Crystal & Space group & Case & Functional & Remark & Result \\
\hline
CaFeO2Cl & C2/m & - & PBEsol+DMFT & - & maximum PM-phase persistent d-shell moment 4.704 μB; max. d-shell μ$_{inst}$ 4.731 μB \\
Ti$_2$WB$_2$ & P4/mbm & - & PBEsol+DMFT & - & maximum PM-phase persistent d-shell moment 0.065 μB; max. d-shell μ$_{inst}$ 1.554 μB; quasiparticle mass renormalization 1.056 \\
PtNiAgAl$_3$ & P4mm & - & PBEsol+DMFT & - & maximum PM-phase persistent d-shell moment 0.034 μB; max. d-shell μ$_{inst}$ 0.916 μB; quasiparticle mass renormalization 1.043 \\
Cs2NaRhF6 & Fm-3m & - & PBEsol+DMFT & - & maximum PM-phase persistent d-shell moment 0.023 μB; max. d-shell μ$_{inst}$ 0.789 μB \\
TaNb2Si6 & I212121 & I212121 order with 33% unlike pairs & PBEsol+DMFT & - & maximum PM-phase persistent d-shell moment 0.062 μB; max. d-shell μ$_{inst}$ 1.711 μB; quasiparticle mass renormalization 1.044 \\
CoGe2 & Fm-3m & - & PBEsol+DMFT & - & maximum PM-phase persistent d-shell moment 0.088 μB; max. d-shell μ$_{inst}$ 1.332 μB; quasiparticle mass renormalization 1.184 \\
CoAu6 & R-3m & - & PBEsol+DMFT & - & maximum PM-phase persistent d-shell moment 1.844 μB; max. d-shell μ$_{inst}$ 1.956 μB \\
CuO & P4$_2$/mmc & shear strain of +4.5% between the [001] and [100] directions & PBEsol+DMFT & - & maximum PM-phase persistent d-shell moment 0.832 μB; max. d-shell μ$_{inst}$ 0.937 μB \\
RuO$_2$ & P4$_2$/mnm & under uniaxial strain of +1.5% in the [100] direction, other dimensions fixed & PBEsol+DMFT & - & maximum PM-phase persistent d-shell moment 0.746 μB; max. d-shell μ$_{inst}$ 1.693 μB; quasiparticle mass renormalization 1.800 \\
CsAuMnTe$_2$ & Cmme & - & PBEsol+DMFT & not the ground state & maximum PM-phase persistent d-shell moment 4.818 μB; max. d-shell μ$_{inst}$ 4.837 μB \\
PtPd$_2$Ni$_6$ & C2/m & - & PBEsol+DMFT & - & maximum PM-phase persistent d-shell moment 0.462 μB; max. d-shell μ$_{inst}$ 1.054 μB; quasiparticle mass renormalization 2.245 \\
Ba$_3$ZrTi$_2$O$_9$ & Amm2 & neutral missing O atom (next to 2 Ti), supercell of 30 atoms & PBEsol+DMFT & - & maximum PM-phase persistent d-shell moment 0.264 μB; max. d-shell μ$_{inst}$ 1.295 μB \\
CrTl & Fd$\bar{3}$m & - & PBEsol+DMFT & - & maximum PM-phase persistent d-shell moment 4.635 μB; max. d-shell μ$_{inst}$ 4.679 μB \\
CaSrCrSnO$_6$ & F$\bar{4}$3m & - & PBEsol+DMFT & - & maximum PM-phase persistent d-shell moment 1.951 μB; max. d-shell μ$_{inst}$ 2.288 μB \\
Fe$_7$Co(100) & I4/mmm & t$_{film}$ = 4.0 Å & PBEsol+DMFT & - & maximum PM-phase persistent d-shell moment 2.466 μB; max. d-shell μ$_{inst}$ 2.717 μB \\
VRuCo$_2$ & P4/mmm & - & PBEsol+DMFT & - & maximum PM-phase persistent d-shell moment 0.226 μB; max. d-shell μ$_{inst}$ 1.829 μB; quasiparticle mass renormalization 1.395 \\
HfMnIr2 & Fm-3m & - & PBEsol+DMFT & - & maximum PM-phase persistent d-shell moment 4.018 μB; max. d-shell μ$_{inst}$ 4.110 μB \\
VNiPd$_6$ & P4/mmm & - & PBEsol+DMFT & - & maximum PM-phase persistent d-shell moment 0.699 μB; max. d-shell μ$_{inst}$ 2.010 μB \\
Co$_3$Ga & Fm$\bar{3}$m & - & PBEsol+DMFT & - & maximum PM-phase persistent d-shell moment 1.653 μB; max. d-shell μ$_{inst}$ 1.893 μB; quasiparticle mass renormalization 6.436 \\
Fe7GaAl4 & P-3m1 & - & PBEsol+DMFT & - & maximum PM-phase persistent d-shell moment 1.591 μB; max. d-shell μ$_{inst}$ 2.229 μB \\
BaCaCoN$_2$ & C2/m & - & PBEsol+DMFT & - & maximum PM-phase persistent d-shell moment 1.002 μB; max. d-shell μ$_{inst}$ 1.660 μB \\
Mn$_4$SSe$_3$ & Amm2 & - & PBEsol+DMFT & not the ground state & maximum PM-phase persistent d-shell moment 4.818 μB; max. d-shell μ$_{inst}$ 4.836 μB \\
MgFeIr$_2$(110) & Fm$\bar{3}$m & t$_{film}$ = 6.4 Å & PBEsol+DMFT & - & maximum PM-phase persistent d-shell moment 2.550 μB; max. d-shell μ$_{inst}$ 2.799 μB \\
MnPd$_5$As & P4/mmm & substitutional Ge impurity at the As site, 1 in every 4 substituted & PBEsol+DMFT & - & maximum PM-phase persistent d-shell moment 4.229 μB; max. d-shell μ$_{inst}$ 4.295 μB \\